DFT results

crystal	symmetry	method	result
ordered ZnS<sub>0.25</sub>Se<sub>0.25</sub>Te<sub>0.5</sub>	P3m1, trigonal	LDA	unit-cell volume (8 atoms) 186.1 Å³; volume per atom 23.26 Å³
Pt<sub>7</sub>Cu	Fm-3m, cubic	PET-OMat-S (machine-learned potential)	unit-cell volume (Z = 4) 485.6 Å³
Ag<sub>2</sub>CdSnS<sub>2</sub>Se<sub>2</sub>	Fmm2, orthorhombic	r2SCAN	unit-cell volume 839.3 Å³; number of atoms in the cell 32
CuBiS<sub>2</sub>	P4/mmm, tetragonal	PBE	unit-cell volume (Z = 1) 84.30 Å³
HfTe3	P4/nmm	PBEsol	unit-cell volume (Z = 2) 217.4 Å³
Ga<sub>4</sub>GeAs<sub>2</sub>Se	I-42m, tetragonal	optB88-vdW	unit-cell volume (Z = 2) 395.1 Å³
ZrPtNiCu	Pmmm, orthorhombic	HSE03	unit-cell volume 58.58 Å³; number of atoms in the cell 4
CuCo3Pd2Se8	R3m	r2SCAN	unit-cell volume (hexagonal axes, 42 atoms) 779.9 Å³
Ba<sub>2</sub>RhO<sub>3</sub>F	P4/nmm, tetragonal	r2SCAN	unit-cell volume 224.7 Å³; number of formula units Z 2; volume per atom 16.05 Å³
Li<sub>2</sub>O	Pn-3m, cubic	vdW-DF-C09	unit-cell volume (6 atoms) 74.59 Å³; volume per atom 12.43 Å³
B<sub>2</sub>Sb<sub>3</sub>N<sub>4</sub>P	I-4m2, tetragonal	PBEsol	unit-cell volume 269.5 Å³; number of atoms in the cell 20; volume per atom 13.47 Å³
Sb<sub>2</sub>Se<sub>3</sub>	P2<sub>1</sub>/m, monoclinic	PET-OMAD-S (machine-learned potential)	unit-cell volume 284.1 Å³; number of atoms in the cell 10
Ta<sub>2</sub>NiAl<sub>3</sub>	R-3m, rhombohedral	r2SCAN	unit-cell volume (hexagonal axes, Z = 3) 262.9 Å³
La<sub>2</sub>GaSi	Pmc2<sub>1</sub>, orthorhombic	PBEsol	unit-cell volume (8 atoms) 205.4 Å³; volume per atom 25.68 Å³
TiMn<sub>6</sub>Ga<sub>2</sub>Ge<sub>4</sub>	P6/mmm, hexagonal	PBE	unit-cell volume 182.4 Å³; number of atoms in the cell 13
ordered CuBr<sub>0.75</sub>Cl<sub>0.25</sub>	P-43m, cubic	PBE	unit-cell volume 180.5 Å³; number of atoms in the cell 8
Sb<sub>3</sub>AlGa<sub>2</sub>P<sub>2</sub>As<sub>4</sub>	Cm, monoclinic	PBE	unit-cell volume 600.4 Å³; number of formula units Z 2
CaMgS<sub>2</sub>O<sub>8</sub>	P-3m1, trigonal	MACE-MPA-0 (machine-learned potential)	unit-cell volume 154.5 Å³; number of atoms in the cell 12; volume per atom 12.88 Å³
Ag2PbPI	P3m1	r2SCAN+rVV10	unit-cell volume (Z = 1) 131.7 Å³
Ba2ZrSnO6	Fm-3m	WC	unit-cell volume 571.4 Å³; number of formula units Z 4
SiO2	I41/amd	BKS (force field)	unit-cell volume 98.37 Å³; number of formula units Z 4
La<sub>4</sub>CuAu<sub>2</sub>As<sub>8</sub>	C2, monoclinic	r2SCAN	unit-cell volume (Z = 2) 710.7 Å³
Zr<sub>3</sub>Si<sub>3</sub>P<sub>8</sub>	P-6, hexagonal	LDA	unit-cell volume 257.6 Å³; number of atoms in the cell 14
MgGa<sub>2</sub>S<sub>2</sub>Se<sub>2</sub>	C2, monoclinic	PBE	unit-cell volume 345.3 Å³; number of formula units Z 2; volume per atom 24.66 Å³
ordered AlSb<sub>0.125</sub>As<sub>0.875</sub>	F-43m, cubic	HSE06	unit-cell volume 1515 Å³; number of atoms in the cell 64; volume per atom 23.67 Å³
LaAu4In3	P4/mmm	PBEsol	unit-cell volume 183.9 Å³; number of formula units Z 1; volume per atom 22.99 Å³
orthorhombic LaInO<sub>3</sub>	Pnma, orthorhombic	HSE06	unit-cell volume 279.8 Å³; number of atoms in the cell 20
AlBiO<sub>4</sub>	P3<sub>1</sub>21, trigonal	SevenNet-l3i5 (machine-learned potential)	unit-cell volume 294.5 Å³; number of atoms in the cell 18; volume per atom 16.36 Å³
Ca<sub>2</sub>HgO<sub>3</sub>	R-3m, rhombohedral	r2SCAN	unit-cell volume (hexagonal axes) 288.8 Å³; number of atoms in the cell 18
Ba4N4ClF	C2	SevenNet-l3i5 (machine-learned potential)	unit-cell volume 479.2 Å³; number of formula units Z 2; volume per atom 23.96 Å³
V2W3C2N3	P-6m2	r2SCAN	unit-cell volume (Z = 1) 97.23 Å³
CaCdMgSi<sub>2</sub>	I-4m2, tetragonal	r2SCAN	unit-cell volume 212.3 Å³; number of atoms in the cell 10